Calculated properties

Al4 Zn2 Zr3 [C2/m] by DFT (r2SCAN) => second-order elastic constant C46 7.7 GPa
Mg3Cd2 [C2/m] by HSEsol => volume per atom 22.2 Å³/atom
Cs2SnGe3O9 [P63/m] by DFT (r2SCAN) => phonon cutoff frequency 939 cm-1, average phonon wavenumber 353 cm-1, Debye temperature from the mean phonon frequency 678 K, max. phononic bandgap width 222 cm-1, vibrational energy at 0 K 65.7 meV/atom, c_V(298 K) 0.382 kJ/(kg K)
Ba20As11 [P-1] by r2SCAN+rVV10 => ΔE_f -1.17 eV atom⁻¹
PNO [I212121], -0.8% uniaxial strain along [100] by DFT-PBEsol => lowest q = 0 optical phonon frequency ν_opt (minus sign if imaginary) 218.2 cm-1, orientationally averaged electronic relative permittivity ε_r,∞ 3.245, directionally averaged long-wavelength refractive index 1.802
Al7 B1 N8 [Cm], mobile holes (h⁺) by HSE06 with spin–orbit coupling => maximum PF/τ at 300 K with a Seebeck coefficient of at least 100 μV/K in magnitude 7.8 ×10¹⁰ W/(m K² s)
HfZrCoCu [Amm2] by DFT (r2SCAN) => Néel temperature 183 K, mean-field ordering temperature 304 K, θ_CW 142 K
Ag4Al [Immm], at 5 GPa by DFT (r2SCAN) => lowest q = 0 optical phonon frequency ν_opt (minus sign if imaginary) 63.42 cm-1